{"compound": "Zr2VMo2", "space_group": "R-3m", "method": "HISS", "unit cell volume (hexagonal axes) [Å³]": 264.1, "number of atoms in the cell": 15}
{"compound": "KNa2Hg3SbP", "space_group": "R3m", "method": "PET-OMAD-S (machine-learned potential)", "remark": "doubtful: it relaxed to a cell whose proportions differ from the given one's by over 8%", "unit cell volume (hexagonal axes, 24 atoms) [Å³]": 650.0}
{"compound": "LaTiO3F", "space_group": "No. 62", "method": "r²SCAN", "volume of the conventional unit cell (Z = 4) [Å³]": 321.6, "volume per atom [Å³]": 13.40}
{"compound": "fluorite calcium fluoride", "method": "revPBE", "unit cell volume (Z = 4) [Å³]": 174.3, "volume per atom [Å³]": 14.52}
{"compound": "beta-NbNO", "method": "GGA-PBEsol", "conventional cell volume [Å³]": 126.5, "number of atoms in the cell": 12}
{"compound": "W3MoO8", "space_group": "No. 187", "method": "r2SCAN+rVV10", "conventional cell volume [Å³]": 135.6, "number of formula units Z": 1}
{"compound": "Al8C5S2", "space_group": "P-3m1", "method": "HSE", "unit cell volume (15 atoms) [Å³]": 212.2}
{"compound": "SiGe7", "space_group": "No. 156", "method": "Tersoff (force field)", "volume of the unit cell [Å³]": 178.2, "number of atoms in the cell": 8}
{"compound": "Rb2PtC2", "space_group": "No. 164", "method": "PET-OMat-S (machine-learned potential)", "cell volume V (5 atoms) [Å³]": 135.6, "volume per atom [Å³]": 27.12}
{"compound": "SnHg3Se4", "space_group": "I-42m", "method": "r²SCAN", "volume of the unit cell [Å³]": 504.8, "number of formula units Z": 2}
{"compound": "Sc2ZrZn3", "space_group": "P4/mmm", "method": "MACE-MPA-0 (machine-learned potential)", "unit cell volume [Å³]": 111.2, "number of formula units Z": 1}
{"compound": "RuPb2", "space_group": "No. 136", "method": "PET-OMAD-S (machine-learned potential)", "unit cell volume [Å³]": 153.6, "number of formula units Z": 2, "volume per atom [Å³]": 25.60}